DFT results

Tl2HgInO4 (space group P4/mmm)
functional: DFT (r2SCAN)
formation energy per atom: -0.57 eV per atom